DFT results

monoclinic NiPbNa2O4 [C2/m, monoclinic], temperature: 300 by Boltzmann equation in r2SCAN+U (remark: without scattering by spins) -> mean lattice thermal conductivity in r2SCAN+U at 300 K 3.51 W/(m K), lattice thermal conductivity in its worst direction at 300 K by the Boltzmann equation in r2SCAN+U 3.46 W/(m K), ratio of the best direction's lattice thermal conductivity to the worst's at 300 K by the Boltzmann equation in r2SCAN+U 1.04